Calculated properties

crystal, symmetry, method, conventional cell volume (Z = 2) [Å³], volume per atom [Å³]
monoclinic Ag2CdGeSTe3, "Cm, #8", r²SCAN, 473.5, 29.59